First-principles data

* orthorhombic ZrAg₂Si₂ (space group Fmmm): PET-OMAD-S (machine-learned potential) volume of the conventional unit cell 332.2 Å³, number of formula units Z 4
* xenotime-type LuPO₄: vdW-DF volume of the conventional unit cell (Z = 4) 290.5 Å³
* monoclinic Na₃Pu₂SnS₆ (space group C2/m): r2SCAN unit-cell volume 567.8 Å³, number of formula units Z 2
* TiRhP (space group F-43m): LDA cell volume V 181.5 Å³, number of formula units Z 4
* cubic CaMg₃O₄ (space group Pm3̄m): PBEsol unit-cell volume 85.23 Å³, number of atoms in the cell 8
* cubic Lu₄Ru₇Ge₆ (space group Im3̄m): PBE conventional cell volume (34 atoms) 570.5 Å³
* monoclinic FeCo₂NiPd₄ (space group Pm): MACE-MPA-0 (machine-learned potential) unit-cell volume 108.6 Å³, number of atoms in the cell 8
* trigonal NiCoMnMo₄B₇N₇S₈Cl₆ (space group P3): r2SCAN+rVV10 unit-cell volume (35 atoms) 567.7 Å³, volume per atom 16.22 Å³
* trigonal WMoS₂Te₂ (space group P3m1): LDA cell volume 119.7 Å³, number of formula units Z 1
* orthorhombic Cs₂LiAgPo₂ (space group Pmma): r2SCAN+rVV10 cell volume V 469.7 Å³, number of formula units Z 2
* tetragonal Zr₄Ni₄GaGe₂As (space group I4̄2m): r2SCAN volume of the conventional unit cell (Z = 2) 402.2 Å³
* H-form P₄O₁₀: HSE06 unit cell volume (hexagonal axes) 1538 Å³, number of atoms in the cell 84
* monoclinic CdZn₃S₃Te (space group Cm): PBEsol unit-cell volume 360.3 Å³, number of formula units Z 2, volume per atom 22.52 Å³
* tetragonal Th₅Pt₄Cd (space group P4/mbm): r2SCAN unit cell volume 500.0 Å³, number of formula units Z 2
* triclinic LiPTeO₅ (space group P1̄): r2SCAN volume of the conventional unit cell (Z = 2) 200.6 Å³
* orthorhombic ScZr₂AgCu₂Al₃ (space group Amm2): SCAN+rVV10 unit cell volume (18 atoms) 305.6 Å³
* orthorhombic Be₂ZnSSe₂ (space group Cmc2₁): r2SCAN volume of the conventional unit cell 429.2 Å³, number of atoms in the cell 24
* rhombohedral Co₄Pd (space group R3̄m): r2SCAN cell volume V (hexagonal axes, 15 atoms) 176.6 Å³, volume per atom 11.77 Å³
* monoclinic ordered Sc₀.₇₅In₀.₂₅N (space group C2/c): PBEsol unit cell volume 369.4 Å³, number of atoms in the cell 32
* trigonal Ga₂CrSe₄ (space group P3̄m1): r2SCAN+rVV10 unit cell volume 164.5 Å³, number of formula units Z 1, volume per atom 23.50 Å³
* cubic PtGeAs (space group F4̄3m): MACE-MPA-0 (machine-learned potential) unit cell volume (Z = 4) 228.2 Å³, volume per atom 19.02 Å³
* BaZnInSn (space group R3m): rev-vdW-DF2 volume of the unit cell (hexagonal axes, 12 atoms) 374.4 Å³, volume per atom 31.20 Å³
* monoclinic NaAsS₂ (space group Cc): r2SCAN+rVV10 volume of the unit cell 367.4 Å³, number of formula units Z 4
* monoclinic YAlTe₃ (space group P2₁/m): HSE06 volume of the unit cell (10 atoms) 359.9 Å³
* hexagonal Zr₂FeAs₂ (space group P6₃/mmc): PBEsol unit cell volume 168.0 Å³, number of formula units Z 2, volume per atom 16.80 Å³
* monoclinic POCl₂F (space group P2₁/c): r2SCAN+rVV10 cell volume 415.0 Å³, number of formula units Z 4, volume per atom 20.75 Å³
* YTcSi3 (space group I4mm): r2SCAN unit cell volume 174.4 Å³, number of atoms in the cell 10
* monoclinic Ba₃IrO₆ (space group C2/m): HSE06 (remark: not the ground state) unit-cell volume 333.8 Å³, number of formula units Z 2
* Li2Cu2O3 (space group P21/m): r2SCAN volume of the unit cell 138.9 Å³, number of atoms in the cell 14, volume per atom 9.920 Å³
* orthorhombic LaScSe₃ (space group Cmcm): rev-vdW-DF2 unit-cell volume (20 atoms) 497.6 Å³
* rhombohedral Ag₅Sn (space group R32): MACE-MPA-0 (machine-learned potential) cell volume (hexagonal axes) 341.3 Å³, number of formula units Z 3, volume per atom 18.96 Å³
* tetragonal MgTaAu₆ (space group P4/mmm): BLYP unit cell volume (8 atoms) 154.4 Å³, volume per atom 19.30 Å³